DFT results

With r2SCAN meta-GGA, we obtain for Cu5 Hf1 Sc4 (P4/mmm) an E_hull of 18 meV per atom, a cohesive energy of 4.43 eV/atom, a density of states at the Fermi energy of 0.68 per eV per atom, a bare linear specific-heat coefficient γb of 16.0 mJ/(mol K²), a crystallographic density Dx of 6.63 g/cm^3 and a ΔEf with SOC of -0.234 eV/atom.

With PBEsol+DMFT, we obtain for MnMo (P4/nmm) (on the lattice of MnCr) a Sommerfeld coefficient of 9.780 mJ/(mol K²).

With PBEsol+DMFT, we obtain for Mo3 Pt1 S3 Se1 Te4 (R3m) a Sommerfeld coefficient of 6.98 mJ/(mol K²).

Calculations on Ca1 Ni1 Si2 (P6_3/mmc) (-1% uniaxial strain along [0001]) with PBEsol+DMFT yield a Sommerfeld coefficient of 2.812 mJ/(mol K²).

With PBEsol+DMFT, we obtain for Fe4 Ge4 Hf2 Ti1 (Immm) a Sommerfeld coefficient of 54.16 mJ/(mol K²).

With r2SCAN meta-GGA, we obtain for Co1 Ga2 Y6 (P-62m) an E_hull of 70 meV per atom, a cohesive energy of 4.23 eV/atom, a density of states at the Fermi energy of 0.86 per eV per atom, a bare linear specific-heat coefficient γb of 18.18 mJ/(mol K²) and a crystallographic density Dx of 5.25 g/cm^3.

Calculations on Al1 Sc1 Se5 Zr1 (Pm) with a learned potential, harmonic, on a structure that the potential relaxed and DFT didn't yield an upper-to-lower edge frequency ratio of the lowest phonon band gap (machine-learning potential, 1 if no gap) of 1.07, a zero-point vibrational energy (ZPVE) from a machine-learning interatomic potential of 32.7 meV per atom and a S_vib (298 K, MLIP) of 271.2 J/(mol K).

Calculations on S1 Sb3 Zr5 (P6_3/mcm) with r2SCAN meta-GGA yield an isochoric heat capacity CV at T = 50 K of 69.3 J/(mol K), an isochoric heat capacity CV at T = 100 K of 148.5 J/(mol K), an isochoric heat capacity CV at T = 200 K of 198.9 J/(mol K), an isochoric heat capacity CV at T = 298 K of 212.4 J/(mol K), an isochoric heat capacity CV at T = 600 K of 221.4 J/(mol K) and an isochoric heat capacity CV at T = 1000 K of 223.2 J/(mol K).